DFT results

With PET-OMat-S+D3(BJ) (machine-learned potential), we obtain for NSe2O (space group P-1) a unit-cell volume (16 atoms) of 289.0 Å³ and a volume per atom of 18.06 Å³. With DFT-PBEsol, we obtain for rhombohedral KNaSn2Br6 (space group R3, rhombohedral) a unit-cell volume (hexagonal axes) of 1029 Å³ and a number of formula units Z of 3. With DFT-r2SCAN, we obtain for γ-antimony trioxide a unit-cell volume (Z = 8) of 693.6 Å³. With rigid-ion Morse (force field), we obtain for MgZnO2 (space group I41/amd) a unit-cell volume of 148.6 Å³ and a number of formula units Z of 4. Calculations on hexagonal GaBr2I (space group P63/mmc, hexagonal) with PET-OMat-S (machine-learned potential) yield a unit-cell volume (8 atoms) of 341.2 Å³. Calculations on cubic Nb6NiAg (space group Pm-3, cubic) with SevenNet-l3i5 (machine-learned potential) yield a unit-cell volume of 139.4 Å³ and a number of formula units Z of 1. With PET-MAD-S 1.6 (machine-learned potential), we obtain for tetragonal Mg2TeF2 (space group I4/mmm, tetragonal) a unit-cell volume (Z = 2) of 155.2 Å³. With r2SCAN+rVV10, we obtain for NaAg3Cl4 (space group I-42m) a unit-cell volume of 359.2 Å³ and a number of formula units Z of 2. With DFT-HSE06, we obtain for hexagonal PbClF (lead chlorofluoride) (space group P-62m, hexagonal) a unit-cell volume (9 atoms) of 182.0 Å³ and a volume per atom of 20.22 Å³. With r2SCAN+rVV10, we obtain for orthorhombic Mg2CdTe3 (space group Imm2, orthorhombic) a unit-cell volume of 405.2 Å³ and a number of atoms in the cell of 12. With DFT-PBEsol, we obtain for hexagonal Ir7Ru (space group P-6m2, hexagonal) a unit-cell volume of 112.2 Å³, a number of formula units Z of 1 and a volume per atom of 14.03 Å³. Calculations on BeB2C2 (space group Pmmn) with DFT-r2SCAN yield a unit-cell volume (20 atoms) of 155.6 Å³ and a volume per atom of 7.780 Å³.